First-principles data

Q: What does PET-OMAD-S (machine-learned potential) give for NaYS2 in R-3m?
A: The mean linear thermal expansivity at room temperature is 24.24 ×10⁻⁶ K⁻¹, the mean Gruneisen parameter ⟨γ⟩ (300 K) is 2.002, the Cp at room temperature is 97.08 J/(mol K) and the entropy at 298.15 K is 123.28 J/(mol K).

Q: What does PBEsol+DMFT at 600 K give for TiSBr in P21/m, #11 (double counting: following, kelvin: 600)?
A: The proportion of states on the magnetic ions at the poorer edge of the DMFT band gap, defined as 0 if the gap is absent or set by a broad band is 0.0 % and the electronic heat capacity coefficient by DMFT is 5.7 mJ/(mol K²).

Q: What does PBEsol, quasi-harmonic to first order, at constant pressure, with the electrons' part, if any give for MgRh3SiB in P-62m, #189?
A: The isobaric heat capacity Cp at room temperature (PBEsol) is 133.8 J/(mol K).

Q: What does PBEsol, harmonic give for NaLi2AlH6 in R-3?
A: The edge ratio ν_high/ν_low of the lowest-frequency vibrational band gap calculated with PBEsol (1 if no gap opens) is 1.19, the phonon zero-point energy (ZPE) with the PBEsol functional is 125.9 meV per atom, the vibrational contribution to the entropy at T = 298 K from DFT-PBEsol is 121 J/(mol K) and the vibrational heat capacity at 298 K from PBEsol harmonic phonon calculations is 130 J/(mol K).

Task: estimate the PBEsol, harmonic result for Li8Sb2Se in I4/mmm, #139.
Answer: edge ratio ν_high/ν_low of the lowest-frequency vibrational band gap calculated with PBEsol (1 if no gap opens) 1.21, phonon zero-point energy (ZPE) with the PBEsol functional 44.5 meV per atom, vibrational contribution to the entropy at T = 298 K from DFT-PBEsol 297 J/(mol K) and vibrational heat capacity at 298 K from PBEsol harmonic phonon calculations 241 J/(mol K)

Q: What does PET-OMAD-S (machine-learned potential) give for BaHgO2 in R-3m, #166?
A: The lowest optical phonon frequency at Γ (imaginary shown as negative) is 76.40 1/cm, the mean linear thermal expansivity at room temperature is 8.936 ×10⁻⁶ K⁻¹, the α⊥c(300 K) is 12.89 ×10⁻⁶ K⁻¹, the αc at room temperature is 1.032 ×10⁻⁶ K⁻¹, the mean Gruneisen parameter ⟨γ⟩ (300 K) is 0.780 and the Cp at room temperature is 88.00 J/(mol K).

Task: estimate the PBEsol, quasi-harmonic to first order, at constant pressure result for L12 MgAl3.
Answer: isobaric heat capacity Cp at room temperature (PBEsol) 96.0 J/(mol K)

Q: What does PET-OMAD-S (machine-learned potential) give for RbLuS2 in R-3m, #166?
A: The lowest optical phonon frequency at Γ (imaginary shown as negative) is 67.22 1/cm, the mean linear thermal expansivity at room temperature is 19.47 ×10⁻⁶ K⁻¹, the α⊥c(300 K) is 23.41 ×10⁻⁶ K⁻¹, the αc at room temperature is 11.59 ×10⁻⁶ K⁻¹, the mean Gruneisen parameter ⟨γ⟩ (300 K) is 1.544 and the Cp at room temperature is 97.64 J/(mol K).